GGA-PBEsol predicts that rhombohedral Ti7Nb6 [R-3m, #166] has a volume of the unit cell (hexagonal axes) of 683.4 Å³ and a number of formula units Z of 3. GGA-PBEsol gives trigonal Hf3OsCu2 [P-3m1, #164] a volume of the conventional unit cell (6 atoms) of 99.30 Å³. MACE-MPA-0 (machine-learned potential) gives cubic LuGaO3 [Pm-3m, #221] a unit-cell volume of 54.84 Å³ and a number of atoms in the cell of 5. r2SCAN+U+rVV10 predicts that monoclinic K2VI4Br2 [C2/m, #12] has a unit-cell volume (Z = 2) of 627.1 Å³.